Computed values

Task: estimate the r²SCAN result for the holmium mercury oxide Ho2HgO4 (space group C2/m, no. 12).
Answer: mean on site force constant (Ho) 236 N/m, mean on site force constant (Hg) 258 N/m and mean on site force constant (O) 179 N/m

Q: What does r²SCAN give for the calcium silver fluoride CaAgF4 (space group I4/mcm, no. 140)?
A: The mean on site force constant (Ag) is 227 N/m, the mean on site force constant (Ca) is 129 N/m and the mean on site force constant (F) is 94 N/m.

Q: What does r2SCAN+rVV10 give for Ag2SiTe4Zn (space group I-4, no. 82)?
A: The mean on site force constant (Ag) is 53 N/m, the mean on site force constant (Zn) is 85 N/m, the mean on site force constant (Si) is 175 N/m and the mean on site force constant (Te) is 122 N/m.

Task: estimate the r2SCAN+rVV10 result for In2BiAs (space group I-42d).
Answer: mean on site force constant (In) 111 N/m, mean on site force constant (Bi) 122 N/m and mean on site force constant (As) 136 N/m

Q: What does r²SCAN give for thulium orthovanadate (TmVO4) (space group I41/amd, no. 141)?
A: The mean on site force constant (Tm) is 216 N/m, the mean on site force constant (V) is 826 N/m and the mean on site force constant (O) is 254 N/m.

Task: estimate the r²SCAN result for Sr(AsF6)2 (space group I-42d).
Answer: mean on site force constant (Sr) 117 N/m, mean on site force constant (As) 849 N/m and mean on site force constant (F) 188 N/m

Q: What does r2SCAN+U give for ferric phosphite (Fe2(HPO3)3) (space group P63/m, no. 176)?
A: The mean on site force constant (Fe) is 272 N/m, the mean on site force constant (H) is 159 N/m, the mean on site force constant (P) is 954 N/m and the mean on site force constant (O) is 347 N/m.

Q: What does r²SCAN give for silver metaborate (AgBO2) (space group I-42d, no. 122)?
A: The mean on site force constant (Ag) is 94 N/m, the mean on site force constant (B) is 350 N/m and the mean on site force constant (O) is 301 N/m.

Q: What does r2SCAN+rVV10 give for Rb2AgVSe4 (space group Fddd)?
A: The mean on site force constant (Rb) is 28 N/m, the mean on site force constant (Ag) is 70 N/m, the mean on site force constant (V) is 312 N/m and the mean on site force constant (Se) is 113 N/m.

Task: estimate the r2SCAN+rVV10 result for the cesium indium bromide Cs3In2Br9 (space group P63/mmc, no. 194).
Answer: mean on site force constant (Cs) 19 N/m, mean on site force constant (In) 141 N/m and mean on site force constant (Br) 56 N/m

Task: estimate the r²SCAN result for BaSn(PO4)2 (space group P-3).
Answer: mean on site force constant (Ba) 67 N/m, mean on site force constant (Sn) 467 N/m, mean on site force constant (P) 1022 N/m and mean on site force constant (O) 349 N/m

Q: What does r²SCAN give for CuPS3 (space group P42/mnm, no. 136)?
A: The mean on site force constant (Cu) is 68 N/m, the mean on site force constant (P) is 332 N/m and the mean on site force constant (S) is 165 N/m.

Task: estimate the r2SCAN+rVV10 result for K3InP2 (space group Ibam).
Answer: mean on site force constant (K) 31 N/m, mean on site force constant (In) 121 N/m and mean on site force constant (P) 85 N/m

Q: What does r²SCAN give for CuHo3S7Si (space group P63, no. 173)?
A: The mean on site force constant (Ho) is 115 N/m, the mean on site force constant (Cu) is 115 N/m, the mean on site force constant (Si) is 313 N/m and the mean on site force constant (S) is 146 N/m.

Task: estimate the r²SCAN result for GeIn2MgN4 (space group I-42m, no. 121).
Answer: mean on site force constant (Mg) 156 N/m, mean on site force constant (In) 254 N/m, mean on site force constant (Ge) 403 N/m and mean on site force constant (N) 259 N/m

Task: estimate the r²SCAN result for Ta3S2 (space group Aem2).
Answer: mean on site force constant (Ta) 269 N/m and mean on site force constant (S) 197 N/m

Task: estimate the r2SCAN+U result for the strontium indium chromium oxide Sr3InCrO6 (space group R-3c, no. 167).
Answer: mean on site force constant (Sr) 126 N/m, mean on site force constant (In) 255 N/m, mean on site force constant (Cr) 377 N/m and mean on site force constant (O) 153 N/m

Q: What does r2SCAN+rVV10 give for BaYCuTe3 (space group Cmcm)?
A: The mean on site force constant (Ba) is 56 N/m, the mean on site force constant (Y) is 100 N/m, the mean on site force constant (Cu) is 43 N/m and the mean on site force constant (Te) is 90 N/m.

Q: What does r²SCAN give for CdZnSeS (space group P3m1)?
A: The mean on site force constant (Cd) is 109 N/m, the mean on site force constant (Zn) is 78 N/m, the mean on site force constant (Se) is 141 N/m and the mean on site force constant (S) is 114 N/m.

Task: estimate the r2SCAN+rVV10 result for BaCdS2 (space group Pnma).
Answer: mean on site force constant (Ba) 75 N/m, mean on site force constant (Cd) 83 N/m and mean on site force constant (S) 88 N/m

Q: What does r2SCAN+U give for trirutile cobalt(II) tantalate?
A: The mean on site force constant (Co) is 151 N/m, the mean on site force constant (Ta) is 446 N/m and the mean on site force constant (O) is 228 N/m.

Q: What does r2SCAN+rVV10 give for the magnesium cadmium selenide MgCd3Se4 (space group P-43m, no. 215)?
A: The mean on site force constant (Mg) is 97 N/m, the mean on site force constant (Cd) is 90 N/m and the mean on site force constant (Se) is 117 N/m.

Q: What does r²SCAN give for the hafnium titanium nitride HfTiN2 (space group P4/mmm, no. 123)?
A: The mean on site force constant (Hf) is 288 N/m, the mean on site force constant (Ti) is 131 N/m and the mean on site force constant (N) is 220 N/m.

Task: estimate the r2SCAN+rVV10 result for the indium telluride In3Te4 (space group R-3m, no. 166).
Answer: mean on site force constant (In) 72 N/m and mean on site force constant (Te) 75 N/m

Task: estimate the r2SCAN+U result for the calcium molybdenum oxide CaMoO3 (space group P21/c, no. 14).
Answer: mean on site force constant (Ca) 115 N/m, mean on site force constant (Mo) 433 N/m and mean on site force constant (O) 189 N/m

Q: What does r²SCAN give for the sodium bismuth plutonium sulfide Na4BiPu3S8 (space group R-3m, no. 166)?
A: The mean on site force constant (Na) is 28 N/m, the mean on site force constant (Bi) is 95 N/m, the mean on site force constant (Pu) is 140 N/m and the mean on site force constant (S) is 83 N/m.

Q: What does r²SCAN give for Cu3Li2O14Se4 (space group C2/c, no. 15)?
A: The mean on site force constant (Li) is 54 N/m, the mean on site force constant (Cu) is 213 N/m, the mean on site force constant (Se) is 704 N/m and the mean on site force constant (O) is 251 N/m.

Task: estimate the r2SCAN+U result for FeIn2PuO8 (space group Cmmm).
Answer: mean on site force constant (Fe) 200 N/m, mean on site force constant (In) 254 N/m, mean on site force constant (Pu) 749 N/m and mean on site force constant (O) 176 N/m

Q: What does r2SCAN+rVV10 give for the cesium sodium telluride CsNaTe (space group P4/nmm, no. 129)?
A: The mean on site force constant (Cs) is 23 N/m, the mean on site force constant (Na) is 32 N/m and the mean on site force constant (Te) is 46 N/m.

Task: estimate the r²SCAN result for Cu2GeSe4Sr (space group Ama2, no. 40).
Answer: mean on site force constant (Sr) 52 N/m, mean on site force constant (Cu) 59 N/m, mean on site force constant (Ge) 201 N/m and mean on site force constant (Se) 117 N/m

Task: estimate the r²SCAN result for the calcium lanthanum aluminum oxide CaLaAlO4 (space group I4mm, no. 107).
Answer: mean on site force constant (Ca) 118 N/m, mean on site force constant (La) 225 N/m, mean on site force constant (Al) 342 N/m and mean on site force constant (O) 187 N/m

Task: estimate the r²SCAN result for lanthanum yttrium sulfide (LaYS3) (space group P21/m, no. 11).
Answer: mean on site force constant (La) 116 N/m, mean on site force constant (Y) 132 N/m and mean on site force constant (S) 99 N/m